First-principles data

DFT-r2SCAN predicts that Y₃O₂ (R3̄m, no. 166) has a bulk modulus B of 96 GPa. DFT-r2SCAN gives Hf2Cd (I4/mmm) a bulk modulus B of 94 GPa. DFT-r2SCAN gives MgAg6Al (P4/mmm) a bulk modulus B of 100 GPa. r2SCAN+rVV10 gives ordered GeSe₀.₅S₀.₅ (R3m, no. 160) a bulk modulus B of 23 GPa. DFT-r2SCAN gives SrLa₂Sn₉ (P4/mmm, no. 123) a bulk modulus B of 55 GPa. DFT-r2SCAN predicts that Sc₄PN₂ (Cmcm, no. 63) has a bulk modulus B of 144 GPa. DFT-r2SCAN predicts that ZrNbAu (P4/nmm, no. 129) has a bulk modulus B of 149 GPa. DFT-PBEsol predicts that Ba₂PdGe (R3m, no. 160) has a bulk modulus B of 16 GPa. DFT-r2SCAN predicts that ZrVSi (P4/nmm) has a bulk modulus B of 155 GPa. DFT-r2SCAN predicts that AgBS₂ (P2₁, no. 4) has a bulk modulus B of 35 GPa. DFT-r2SCAN gives ZnSb₂ (I4₁/amd, no. 141) a bulk modulus B of 48 GPa. PET-OMat-S (machine-learned potential) predicts that Hf5Pt3 (P4/mmm) has a bulk modulus B of 152 GPa.